Computed values

We ran PBE on AlIn3Sb2As2 (Pm) and found that its cell volume V is 252.4 Å³, its number of formula units Z is 1 and its volume per atom is 31.55 Å³.
We ran r2SCAN+rVV10 on iron telluride (I-4m2) and found that its cell volume V (4 atoms) is 110.3 Å³.
When cubic BAs (F-43m) is calculated with GFN1-xTB (tight binding), the cell volume V (Z = 4) is 104.5 Å³.
When tetragonal lanthanum oxychloride is calculated with PBE, the cell volume V (6 atoms) is 119.1 Å³ and the volume per atom is 19.85 Å³.
When Cs2Se5 (C2/m) is calculated with PET-OMAD-S (machine-learned potential), the cell volume V is 461.6 Å³, the number of atoms in the cell is 14 and the volume per atom is 32.97 Å³.
We ran HSE06 on Ta2V3Ge (R-3m) and found that its cell volume V (hexagonal axes) is 268.2 Å³ and its number of atoms in the cell is 18.
We ran r2SCAN+rVV10 on C6H26N4O10S2 (P-1) and found that its cell volume V is 385.0 Å³ and its number of formula units Z is 1.
When Y2ScIn3Se6 (C2/m) is calculated with PBEsol, the cell volume V (24 atoms) is 627.9 Å³.